* Hf3VZn8 (R3m, no. 160): r2SCAN site moments (V) 2.49 μB
* columbite-type nickel metavanadate (Pbcn, no. 60): r2SCAN+U site moments (Ni) 1.67 μB, site moments (V) 0.06 μB
* C30H24MnN4O8 (P-1, no. 2): r2SCAN+rVV10 site moments (Mn) 4.20 μB
* LiTi2Cl6 (C2/m, no. 12): r2SCAN+U+rVV10 site moments (Ti) 1.19 μB